Ca3MgTiN4 (P-1) / DFT-r2SCAN / calculated Kane energy at the minimum direct band gap 0.63 eV